Calculated properties

- Ba4AsPO (Cmcm), valence-band holes: r2SCAN with spin–orbit coupling (remark: The undoped crystal's own electrons and holes change the coefficient by 10 μV/K or more up to 10¹⁸ per cm³ at 900 K, and the second set's often at heavier doping and lower temperature too. Those values hang on the gap, and on giving electrons and holes the same relaxation time. r2SCAN usually makes a gap too narrow. HSE06 gives these bands a gap of 1.19 eV) max. power factor/τ (Seebeck magnitude ≥ 100 μV/K, T = 300 K) 12 ×10¹⁰ W/(m K² s)
- WO8P2 (C2/m), n-type carriers: HSE06 with spin–orbit coupling max. power factor/τ (T = 300 K) 23 ×10¹⁰ W/(m K² s), max. power factor/τ (T = 600 K) 43 ×10¹⁰ W/(m K² s), max. power factor/τ (T = 900 K) 53 ×10¹⁰ W/(m K² s)
- PrAsS (Pnma), valence-band holes: r2SCAN with spin–orbit coupling (remark: The undoped crystal's own electrons and holes change the coefficient by 10 μV/K or more up to 10¹⁸ per cm³ at 300 K, up to 10¹⁹ at 600 K and up to 10²⁰ at 900 K, and the second set's often at heavier doping and lower temperature too. Those values, of which some even have their sign reversed, hang on the gap, and on giving electrons and holes the same relaxation time. r2SCAN usually makes a gap too narrow. In the DFT code and without spin-orbit coupling, HSE06 gives these bands a gap of 0.05 eV) max. power factor/τ (Seebeck magnitude ≥ 100 μV/K, T = 300 K) 9.5 ×10¹⁰ W/(m K² s), max. power factor/τ (Seebeck magnitude ≥ 100 μV/K, T = 600 K) 11 ×10¹⁰ W/(m K² s)
- Ca4Mg[B4O6(OH)6](CO3)2 (C2/m), n-type carriers: r2SCAN with spin–orbit coupling max. power factor/τ (T = 300 K) 4.9 ×10¹⁰ W/(m K² s), max. power factor/τ (T = 600 K) 7.1 ×10¹⁰ W/(m K² s), max. power factor/τ (T = 900 K) 7.1 ×10¹⁰ W/(m K² s)